[DFT-r2SCAN] Ge2NiPtSr (space group I-4m2): energy above hull = 52 meV/atom, cohesive energy = 4.63 eV/atom, states at Fermi level = 0.59 per eV per atom, unenhanced Sommerfeld coefficient = 7.00 mJ/(mol K²), density = 8.53 g/cm³, formation energy with spin-orbit coupling = -0.642 eV/atom
[DFT-r2SCAN] Mg5Rh4In (space group P4/mmm): energy above hull = 68 meV/atom, cohesive energy = 3.70 eV/atom, states at Fermi level = 0.41 per eV per atom, unenhanced Sommerfeld coefficient = 9.6 mJ/(mol K²), density = 6.68 g/cm³
[DFT-r2SCAN] Rh4RuTi5 (space group P4/mmm): energy above hull = 33 meV/atom, cohesive energy = 5.93 eV/atom, states at Fermi level = 0.98 per eV per atom, unenhanced Sommerfeld coefficient = 23.1 mJ/(mol K²), density = 8.51 g/cm³
[r2SCAN+U+rVV10] K2TlCuCl5 (space group P4/mmm): energy above hull = 38 meV/atom, states at Fermi level = 0.25 per eV per atom, unenhanced Sommerfeld coefficient = 5.22 mJ/(mol K²), density = 3.69 g/cm³, formation energy with spin-orbit coupling = -1.460 eV/atom
[r2SCAN+U] NiO6Pt2 (space group P-31m): energy above hull = 77 meV/atom, states at Fermi level = 0.32 per eV per atom, unenhanced Sommerfeld coefficient = 6.84 mJ/(mol K²), density = 9.40 g/cm³, formation energy with spin-orbit coupling = -0.707 eV/atom
[DFT-r2SCAN] AlMgZn4 (space group Immm): energy above hull = 104 meV/atom, cohesive energy = 1.85 eV/atom, states at Fermi level = 0.28 per eV per atom, unenhanced Sommerfeld coefficient = 4.02 mJ/(mol K²), density = 5.39 g/cm³
[DFT-r2SCAN] Ga12NiSc4 (space group Im-3m): energy above hull = 10 meV/atom, cohesive energy = 3.75 eV/atom, states at Fermi level = 0.23 per eV per atom, unenhanced Sommerfeld coefficient = 9.4 mJ/(mol K²), density = 6.35 g/cm³
[DFT-r2SCAN] BMg2 (space group R3m): energy above hull = 22 meV/atom, cohesive energy = 3.27 eV/atom, states at Fermi level = 0.30 per eV per atom, unenhanced Sommerfeld coefficient = 2.13 mJ/(mol K²), density = 2.08 g/cm³
[DFT-r2SCAN] CaSn2 (space group Cmmm): energy above hull = 100 meV/atom, cohesive energy = 3.32 eV/atom, states at Fermi level = 0.37 per eV per atom, unenhanced Sommerfeld coefficient = 2.61 mJ/(mol K²), density = 5.68 g/cm³, formation energy with spin-orbit coupling = -0.448 eV/atom
[DFT-r2SCAN] B2CoIrN2Y2 (space group P-4m2): energy above hull = 0.0 meV/atom, cohesive energy = 6.51 eV/atom, states at Fermi level = 0.19 per eV per atom, unenhanced Sommerfeld coefficient = 3.52 mJ/(mol K²), density = 8.28 g/cm³, formation energy with spin-orbit coupling = -1.251 eV/atom
[DFT-r2SCAN] Ca5Ga2In (space group I4/mcm): energy above hull = 0.0 meV/atom, cohesive energy = 2.79 eV/atom, states at Fermi level = 0.55 per eV per atom, unenhanced Sommerfeld coefficient = 10.40 mJ/(mol K²), density = 3.11 g/cm³
[DFT-r2SCAN] MnNb2 (space group I4/mmm): energy above hull = 82 meV/atom, cohesive energy = 5.30 eV/atom, states at Fermi level = 0.47 per eV per atom, unenhanced Sommerfeld coefficient = 3.36 mJ/(mol K²), density = 8.55 g/cm³
[DFT-r2SCAN] Co2Fe7 (space group P-3m1): energy above hull = 11 meV/atom, cohesive energy = 4.79 eV/atom, states at Fermi level = 0.33 per eV per atom, unenhanced Sommerfeld coefficient = 7.11 mJ/(mol K²), density = 8.19 g/cm³
[DFT-r2SCAN] BaMg2NiGa (space group P4/mmm): energy above hull = 83 meV/atom, cohesive energy = 2.81 eV/atom, states at Fermi level = 0.28 per eV per atom, unenhanced Sommerfeld coefficient = 3.35 mJ/(mol K²), density = 4.43 g/cm³
[DFT-r2SCAN] Sr2Pd5Ag12 (space group R-3m): energy above hull = 34 meV/atom, cohesive energy = 3.28 eV/atom, states at Fermi level = 0.33 per eV per atom, unenhanced Sommerfeld coefficient = 14.8 mJ/(mol K²), density = 9.16 g/cm³
[DFT-r2SCAN] Ag2Mg4Sr (space group P42/mnm): energy above hull = 0.0 meV/atom, cohesive energy = 2.25 eV/atom, states at Fermi level = 0.41 per eV per atom, unenhanced Sommerfeld coefficient = 6.72 mJ/(mol K²), density = 3.99 g/cm³
[DFT-r2SCAN] Hf2PdPt (space group Amm2): energy above hull = 0.0 meV/atom, cohesive energy = 6.59 eV/atom, states at Fermi level = 0.48 per eV per atom, unenhanced Sommerfeld coefficient = 4.48 mJ/(mol K²), density = 14.72 g/cm³, formation energy with spin-orbit coupling = -0.960 eV/atom
[DFT-r2SCAN] AgAuPd6 (space group C2/m): energy above hull = 11 meV/atom, cohesive energy = 3.90 eV/atom, states at Fermi level = 1.07 per eV per atom, unenhanced Sommerfeld coefficient = 20.16 mJ/(mol K²), density = 12.62 g/cm³, formation energy with spin-orbit coupling = -0.046 eV/atom
[DFT-r2SCAN] Ba2Sn3 (space group Cmce): energy above hull = 88 meV/atom, cohesive energy = 3.44 eV/atom, states at Fermi level = 0.59 per eV per atom, unenhanced Sommerfeld coefficient = 7.00 mJ/(mol K²), density = 5.89 g/cm³, formation energy with spin-orbit coupling = -0.670 eV/atom
[r2SCAN+rVV10] Y5PtBi2 (space group Pnma): energy above hull = 0.0 meV/atom, cohesive energy = 5.10 eV/atom, states at Fermi level = 0.48 per eV per atom, unenhanced Sommerfeld coefficient = 9.12 mJ/(mol K²), density = 7.83 g/cm³, formation energy with spin-orbit coupling = -0.964 eV/atom
[DFT-r2SCAN] AuNi3Zr8 (space group C222): energy above hull = 28 meV/atom, cohesive energy = 5.57 eV/atom, states at Fermi level = 0.92 per eV per atom, unenhanced Sommerfeld coefficient = 26.0 mJ/(mol K²), density = 8.01 g/cm³, formation energy with spin-orbit coupling = -0.339 eV/atom
[DFT-r2SCAN] Ga6HfSc (space group P4/mmm): energy above hull = 10 meV/atom, cohesive energy = 3.88 eV/atom, states at Fermi level = 0.27 per eV per atom, unenhanced Sommerfeld coefficient = 5.04 mJ/(mol K²), density = 7.92 g/cm³, formation energy with spin-orbit coupling = -0.451 eV/atom
[r2SCAN+rVV10] BaSrSb (space group P4/nmm): energy above hull = 51 meV/atom, cohesive energy = 3.39 eV/atom, states at Fermi level = 0.10 per eV per atom, unenhanced Sommerfeld coefficient = 0.72 mJ/(mol K²), density = 4.79 g/cm³, formation energy with spin-orbit coupling = -1.070 eV/atom
[DFT-r2SCAN] Al3AuTi2 (space group P63/mmc): energy above hull = 0.0 meV/atom, cohesive energy = 4.44 eV/atom, states at Fermi level = 0.61 per eV per atom, unenhanced Sommerfeld coefficient = 8.70 mJ/(mol K²), density = 6.45 g/cm³, formation energy with spin-orbit coupling = -0.531 eV/atom